Computed values

orthorhombic Ti2PbBaO6 (No. 38) (uniaxial strain ∥ [010]: +0.8%) was studied in DFT-PBEsol, where its cell volume per atom equals 13 A^3/atom.